Calculated properties

Crystal  Space group  Method  V/N [A^3/atom]
C7H3F2Sb  P21/m  HSE06+D3(BJ)  12.7